Computed values

Q: What does r2SCAN+rVV10 give for InSn4Sb7 (P21/m)?
A: The calculated band gap is 0.0 eV.

Task: estimate the G0W0 with spin-orbit coupling result for Pb3TiO6 (Cmc21, no. 36).
Answer: calculated band gap 2.2 eV

Task: estimate the LAK result for Cu2ZnGeSe2Te2 (Fmm2, no. 42).
Answer: calculated band gap 0.0 eV

Q: What does HSE06 give for Li14P2O3N6 (P-3, no. 147)?
A: The calculated band gap is 5.2 eV.